First-principles data

Crystal  Symmetry  Case  Theory  Remark  Result
non-crystalline B2O3-SiO2-P2O5 (molar ratio 35:57.1:7.9)  -  -  DFT-r2SCAN  a learned potential made the glass  static relative permittivity 3.908
BaAgScSe2S  Cmcm  electron transport  r²SCAN+SOC  -  Seebeck coefficient at 300 K and a carrier concentration of 1e+18 cm⁻³ -487 μV K⁻¹; Seebeck coefficient at 300 K and a carrier concentration of 1e+19 cm⁻³ -292 μV K⁻¹; Seebeck coefficient at 300 K and a carrier concentration of 1e+20 cm⁻³ -126 μV K⁻¹; Seebeck coefficient at 300 K and a carrier concentration of 1e+21 cm⁻³ -45 μV K⁻¹
Mg2Pb2Se3Te  Cm  -  DFT-PBEsol  doubtful  CBM effective mass 0.18 m_e
Pd8Ge2As  C2/m  -  DFT-r2SCAN  -  imaginary part of the interband dielectric function at 3 eV 12; imaginary part of the interband dielectric function at 5 eV 6.5
ScAg2In4  P4/mmm  -  DFT-r2SCAN  -  incompressibility 70 GPa
CuPt-ordered Ga2AsP  R3m  P on Ga's site, site 3a at 0 0 0  DFT-HSE06  -  ε(+2/+1) − E_v 1.01 eV; E_c − ε(+2/+1) 0.85 eV; ε(+1/0) − E_v 1.04 eV; donor ionization energy (+1/0) 0.81 eV; acceptor ionization energy (0/-1) 1.84 eV; E_c − ε(0/-1) 0.01 eV
Ca3Y2Sb3O14  C2/m  -  DFT-r2SCAN  -  nearest-neighbour bond length d(Sb–O) 1.95 Å; nearest-neighbour bond length d(Ca–O) 2.20 Å; nearest-neighbour bond length d(Y–O) 2.26 Å
Tl2TeI8  C2/m  -  r²SCAN+rVV10  -  I 5p PDOS per atom integrated over occupied states 5.1; occupied I 5p band center relative to the valence band maximum -1.64 eV